First-principles data

crystal & symmetry & functional & result \\
\hline
AuO$_{2}$Rb & Cmcm & r2SCAN+rVV10 & cell volume 329.6 Å³; number of formula units Z 4 \\
CaO$_{6}$SnTi$_{2}$ & Fm$\bar{3}$m & PBE & volume of the conventional unit cell 480.3 Å³; number of atoms in the cell 40 \\
Pd$_{3}$Ti & I4/mmm & PET-OMat-S (machine-learned potential) & volume of the unit cell 121.4 Å³; number of atoms in the cell 8; volume per atom 15.18 Å³ \\
Cu$_{3}$RhYb$_{2}$ & R$\bar{3}$m & r2SCAN & unit cell volume (hexagonal axes, 18 atoms) 293.9 Å³ \\
Ba2ZrSnO6 & Fm-3m & r2SCAN & unit cell volume 578.3 Å³; number of formula units Z 4 \\
AsSb$_{5}$Te$_{3}$ & P3m1 & r2SCAN+rVV10 & volume of the unit cell 275.3 Å³; number of formula units Z 1 \\
AuLaPdY & F$\bar{4}$3m & r2SCAN & cell volume V 386.4 Å³; number of formula units Z 4; volume per atom 24.15 Å³ \\
BrHSTi & R3m & rVV10 & unit cell volume (hexagonal axes) 193.7 Å³; number of atoms in the cell 12 \\
ThCoIr2Si2 & Cmmm & r2SCAN & cell volume 188.2 Å³; number of formula units Z 2; volume per atom 15.68 Å³ \\
Pd2Te & P63/mmc & PBEsol & unit cell volume (Z = 2) 113.6 Å³ \\
GaInLa$_{6}$ & P$\bar{6}$m2 & r2SCAN+rVV10 & volume of the conventional unit cell 246.2 Å³; number of formula units Z 1; volume per atom 30.77 Å³ \\
half-Heusler GeIrNb & - & LDA & cell volume 206.5 Å³; number of formula units Z 4 \\